Calculated properties

NaLaMgPoO$_6$ (space group P2$_1$/m)
functional: DFT-r2SCAN
calculated VBM–CBM gap: 1.7 eV

Ag$_2$ZnRuO$_4$ (space group C2/c)
functional: DFT-r2SCAN
calculated VBM–CBM gap: 0.0 eV

KTlSb$_2$O$_4$ (space group C2)
functional: DFT-HSE06
calculated VBM–CBM gap: 2.7 eV

Cd2Sn2Sb3As (space group C2)
functional: DFT-HSE06
calculated VBM–CBM gap: 0.1 eV